1. AlSbTe$_{3}$ (space group P2$_{1}$/m, #11): r²SCAN+rVV10 exfoliation energy of the unrelaxed monolayer 20.3 meV Å⁻², interlayer distance in the bulk crystal 6.58 Å, shortest interatomic distance between layers 3.43 Å
2. Zn(IO$_{3}$)(OH) (space group Cc, #9): r²SCAN+rVV10 exfoliation energy of the unrelaxed monolayer 45.7 meV Å⁻², interlayer distance in the bulk crystal 5.61 Å, shortest interatomic distance between layers 2.83 Å